Computed values

Within SevenNet-l3i5 (machine-learned potential), O3TiY (R-3c, no. 167) is found to have a unit cell volume (hexagonal axes, 30 atoms) of 353.2 Å³.